We ran r2SCAN + spin-orbit coupling on C8H18S2Te (space group C2/c) and found that its Eg (r2SCAN+SOC) is 2.91 eV.
When C16H9ClO4 (space group P-1) is calculated with r2SCAN + spin-orbit coupling, the Eg (r2SCAN+SOC) is 2.98 eV.